| compound | space group | system | functional | remark | result |
|---|---|---|---|---|---|
| MgSc3Au2 intermetallic | No. 123 | - | HSE06 | doubtful: it includes the strain energy of another functional's geometry | heat of formation -0.59 eV/atom |
| RhCu2 intermetallic | No. 63 | keeping the NiCu2 lattice | AM05 | - | DOS near E_F (about ±0.2 eV) 0.966 states/eV per atom |